{"formula": "C-type O₃Pr₂", "xc": "r²SCAN", "conduction-band Fröhlich electron–phonon coupling constant": 1.96, "electron-polaron binding energy E_b [meV]": 131, "polaron mass for electrons [m₀]": 0.81, "mean longitudinal optical phonon energy [meV]": 65}
{"formula": "hexagonal Dy₂O₃", "xc": "r²SCAN", "conduction-band Fröhlich electron–phonon coupling constant": 2.40, "electron-polaron binding energy E_b [meV]": 163, "polaron mass for electrons [m₀]": 1.3, "hole Fröhlich coupling constant": 2.83, "polaronic binding energy of a hole [meV]": 194, "hole polaron effective mass [m₀]": 2.0}
{"formula": "In3AlSb4", "sg": "P-43m", "xc": "r2SCAN+rVV10 and r2SCAN", "conduction-band Fröhlich electron–phonon coupling constant": 0.045, "electron-polaron binding energy E_b [meV]": 1.1, "polaron mass for electrons [m₀]": 0.039, "hole Fröhlich coupling constant": 0.140, "polaronic binding energy of a hole [meV]": 3.3, "hole polaron effective mass [m₀]": 0.41}
{"formula": "ordered BeSiAs₁.₅P₀.₅", "sg": "C2", "xc": "r²SCAN", "conduction-band Fröhlich electron–phonon coupling constant": 0.113, "electron-polaron binding energy E_b [meV]": 6.5, "polaron mass for electrons [m₀]": 0.41, "hole Fröhlich coupling constant": 0.117, "polaronic binding energy of a hole [meV]": 6.6, "mean longitudinal optical phonon energy [meV]": 57}
{"formula": "scheelite-type F₄SrZn", "xc": "r²SCAN", "conduction-band Fröhlich electron–phonon coupling constant": 5.34, "electron-polaron binding energy E_b [meV]": 210, "polaron mass for electrons [m₀]": 2.6, "hole Fröhlich coupling constant": 17.0, "mean longitudinal optical phonon energy [meV]": 36}
{"formula": "monoclinic NiP₂", "xc": "r²SCAN", "conduction-band Fröhlich electron–phonon coupling constant": 0.052, "electron-polaron binding energy E_b [meV]": 1.9, "polaron mass for electrons [m₀]": 0.18, "hole Fröhlich coupling constant": 0.107, "polaronic binding energy of a hole [meV]": 3.9, "hole polaron effective mass [m₀]": 0.51}
{"formula": "KIn(C2O4)2·4H2O", "sg": "I41/a", "xc": "r2SCAN+rVV10 and r2SCAN", "conduction-band Fröhlich electron–phonon coupling constant": 12.0, "mean longitudinal optical phonon energy [meV]": 49}
{"formula": "RbSm(CO3)2", "sg": "C2/c", "xc": "r²SCAN", "conduction-band Fröhlich electron–phonon coupling constant": 4.84, "electron-polaron binding energy E_b [meV]": 248, "polaron mass for electrons [m₀]": 4.7, "hole Fröhlich coupling constant": 10.2, "mean longitudinal optical phonon energy [meV]": 48}
{"formula": "B₄S₇Sr", "sg": "Pmn2₁", "xc": "r²SCAN", "conduction-band Fröhlich electron–phonon coupling constant": 1.86, "electron-polaron binding energy E_b [meV]": 47, "mean longitudinal optical phonon energy [meV]": 25}
{"formula": "ordered CdTe₀.₈S₀.₂", "sg": "R3m", "xc": "r2SCAN+rVV10 and r2SCAN", "conduction-band Fröhlich electron–phonon coupling constant": 0.349, "electron-polaron binding energy E_b [meV]": 8.2, "polaron mass for electrons [m₀]": 0.12, "hole Fröhlich coupling constant": 0.804, "polaronic binding energy of a hole [meV]": 19, "mean longitudinal optical phonon energy [meV]": 23}
{"formula": "SrSnF4", "sg": "P4/nmm", "xc": "r2SCAN+rVV10 and r2SCAN", "conduction-band Fröhlich electron–phonon coupling constant": 4.95, "electron-polaron binding energy E_b [meV]": 217, "hole Fröhlich coupling constant": 9.08, "mean longitudinal optical phonon energy [meV]": 41}
{"formula": "CaS₄Y₂", "sg": "Pnma", "xc": "r²SCAN", "conduction-band Fröhlich electron–phonon coupling constant": 1.56, "electron-polaron binding energy E_b [meV]": 64, "polaron mass for electrons [m₀]": 0.70, "hole Fröhlich coupling constant": 2.10, "polaronic binding energy of a hole [meV]": 89}
{"formula": "BaZrF6", "sg": "P21/c", "xc": "r²SCAN", "conduction-band Fröhlich electron–phonon coupling constant": 13.5, "mean longitudinal optical phonon energy [meV]": 40}
{"formula": "BaLa2S4", "sg": "Pnma", "xc": "r2SCAN+rVV10 and r2SCAN", "conduction-band Fröhlich electron–phonon coupling constant": 1.89, "electron-polaron binding energy E_b [meV]": 66, "polaron mass for electrons [m₀]": 0.96, "hole Fröhlich coupling constant": 2.89, "polaronic binding energy of a hole [meV]": 102, "hole polaron effective mass [m₀]": 3.0}
{"formula": "AsCaRb", "sg": "P4/nmm", "xc": "r2SCAN+rVV10 and r2SCAN", "conduction-band Fröhlich electron–phonon coupling constant": 1.51, "electron-polaron binding energy E_b [meV]": 25, "polaron mass for electrons [m₀]": 0.34, "hole Fröhlich coupling constant": 4.31, "polaronic binding energy of a hole [meV]": 75, "mean longitudinal optical phonon energy [meV]": 16}
{"formula": "Au₂BaO₈Sr₄", "sg": "I4/mmm", "xc": "r²SCAN", "conduction-band Fröhlich electron–phonon coupling constant": 2.15, "electron-polaron binding energy E_b [meV]": 96, "polaron mass for electrons [m₀]": 0.83, "hole Fröhlich coupling constant": 3.66, "polaronic binding energy of a hole [meV]": 167, "hole polaron effective mass [m₀]": 3.8}
{"formula": "InRbTe₂", "sg": "I4/mcm", "xc": "r2SCAN+rVV10 and r2SCAN", "conduction-band Fröhlich electron–phonon coupling constant": 0.759, "electron-polaron binding energy E_b [meV]": 14, "polaron mass for electrons [m₀]": 0.35, "hole Fröhlich coupling constant": 1.24, "polaronic binding energy of a hole [meV]": 23, "hole polaron effective mass [m₀]": 0.94}
{"formula": "Ca₂O₈P₂Pd", "sg": "C2/m", "xc": "r²SCAN", "conduction-band Fröhlich electron–phonon coupling constant": 9.16, "hole Fröhlich coupling constant": 15.5, "mean longitudinal optical phonon energy [meV]": 42}
{"formula": "CuGa₃P₂Se₂", "sg": "P4̄m2", "xc": "r²SCAN", "conduction-band Fröhlich electron–phonon coupling constant": 0.129, "electron-polaron binding energy E_b [meV]": 4.8, "polaron mass for electrons [m₀]": 0.12, "hole Fröhlich coupling constant": 0.298, "polaronic binding energy of a hole [meV]": 11, "hole polaron effective mass [m₀]": 0.59}
{"formula": "AsBiCa₂O₆", "sg": "Cmc2₁", "xc": "r²SCAN", "conduction-band Fröhlich electron–phonon coupling constant": 3.30, "electron-polaron binding energy E_b [meV]": 186, "hole Fröhlich coupling constant": 9.29, "mean longitudinal optical phonon energy [meV]": 54}
{"formula": "O₇Ti₂Zn₃", "sg": "Cmc2₁", "xc": "r²SCAN", "conduction-band Fröhlich electron–phonon coupling constant": 3.54, "electron-polaron binding energy E_b [meV]": 278, "mean longitudinal optical phonon energy [meV]": 76}
{"formula": "AgCuIn₂Te₄", "sg": "I4̄", "xc": "r2SCAN+rVV10 and r2SCAN", "conduction-band Fröhlich electron–phonon coupling constant": 0.095, "electron-polaron binding energy E_b [meV]": 1.9, "polaron mass for electrons [m₀]": 0.054, "hole Fröhlich coupling constant": 0.277, "polaronic binding energy of a hole [meV]": 5.6}
{"formula": "GaSnIrS2", "sg": "Cm", "xc": "r²SCAN", "conduction-band Fröhlich electron–phonon coupling constant": 0.323, "electron-polaron binding energy E_b [meV]": 9.9, "polaron mass for electrons [m₀]": 0.32, "hole Fröhlich coupling constant": 0.391, "polaronic binding energy of a hole [meV]": 12, "hole polaron effective mass [m₀]": 0.51}
{"formula": "Bi₂Ni₄Sb₂Zr₃", "sg": "I4̄2m", "xc": "r²SCAN", "conduction-band Fröhlich electron–phonon coupling constant": 0.209, "electron-polaron binding energy E_b [meV]": 6.0, "polaron mass for electrons [m₀]": 0.92, "hole Fröhlich coupling constant": 0.232, "polaronic binding energy of a hole [meV]": 6.7, "mean longitudinal optical phonon energy [meV]": 29}